First-principles data

With hybrid DFT (HSE06), we obtain for interstitial silver (Ag_i) in a-Al25Hf12.5O62.5 (at.%) (remark: this method missed its lab check; a learned potential made the glass) a standard deviation of the vertical +3 → +2 trap level above the valence band edge, taken over sites of 0.35 eV, a standard deviation of the vertical +2 → +1 trap level above the valence band edge, taken over sites of 0.40 eV, a standard deviation of the vertical 0 → +1 trap level above the valence band edge, taken over sites of 0.35 eV, a standard deviation of the vertical 0 → -1 trap level above the valence band edge, taken over sites of 0.33 eV and a standard deviation of the vertical -1 → 0 trap level above the valence band edge, taken over sites of 0.24 eV.
With hybrid DFT (HSE06), we obtain for interstitial nitrogen (N_i) in a-In40O60 (at.%) (remark: this method missed its lab check; a learned potential made the glass) a standard deviation of the vertical 0 → +1 trap level above the valence band edge, taken over sites of 0.15 eV, a standard deviation of the vertical -1 → 0 trap level above the valence band edge, taken over sites of 0.26 eV and a standard deviation of the vertical -3 → -2 trap level above the valence band edge, taken over sites of 0.51 eV.
Calculations on Mn on Si's site in amorphous Hf2Si2O5N2 with hybrid DFT (HSE06) (remark: this method missed its lab check in oxides; a learned potential made the glass; only 3 of 6 sites gave a value) yield a standard deviation of the vertical -1 → 0 trap level above the valence band edge, taken over sites of 0.11 eV.
With hybrid DFT (HSE06), we obtain for a substitutional iron impurity at the magnesium site (Fe_Mg) in a-Ca10Mg10Si20O60 (at.%) (remark: this method missed its lab check; a learned potential made the glass; HSE06 spreads holes too much in silica; only 2 of 6 sites gave a value) a standard deviation of the vertical +2 → +1 trap level above the valence band edge, taken over sites of 0.19 eV and a standard deviation of the vertical 0 → -1 trap level above the valence band edge, taken over sites of 0.07 eV.
With hybrid DFT (HSE06), we obtain for a substitutional yttrium impurity at the lanthanum site (Y_La) in a-La18.18Hf18.18O63.64 (at.%) (remark: this method missed its lab check; a learned potential made the glass; only 3 of 6 sites gave a value) a standard deviation of the vertical +1 → 0 trap level above the valence band edge, taken over sites of 0.16 eV.
With hybrid DFT (HSE06), we obtain for interstitial O in amorphous Y2O3 (remark: this method missed its lab check; a learned potential made the glass; only 2 of 6 sites gave a value) a standard deviation of the vertical -2 → -1 trap level above the valence band edge, taken over sites of 0.04 eV.
With hybrid DFT (HSE06), we obtain for a substitutional indium impurity at the silicon site (In_Si) in a-Si40N40O20 (at.%) (remark: this method missed its lab check in oxides; a learned potential made the glass; only 3 of 6 sites gave a value) a standard deviation of the vertical -2 → -1 trap level above the valence band edge, taken over sites of 1.47 eV.
Calculations on Pt on Si's site in amorphous Si4O5N2 with hybrid DFT (HSE06) (remark: this method missed its lab check in oxides; a learned potential made the glass; HSE06 spreads holes too much in silica; only 3 of 6 sites gave a value; often inside a band) yield a standard deviation of the vertical 0 → +1 trap level above the valence band edge, taken over sites of 0.60 eV.
With hybrid DFT (HSE06), we obtain for interstitial bromine (Br_i) in a-Si42.86N57.14 (at.%) (remark: this method missed its lab check in oxides; a learned potential made the glass; only 3 of 6 sites gave a value) a standard deviation of the vertical 0 → +1 trap level above the valence band edge, taken over sites of 0.05 eV.